1L-PbI2 on a TaN(100) electrode by r2SCAN+rVV10 (remark: the sheet didn't stay whole) → contact work function 3.096 eV